Simulation summary

According to r²SCAN+rVV10, the antiperovskite potassium auride oxide(110) surface (top layer half a plane of K, then KAuO) (remark: The ionisation energy lies outside the usual range, so it may be wrong) has an outward displacement of the outermost K atoms relative to the slab centre of -0.49 Å.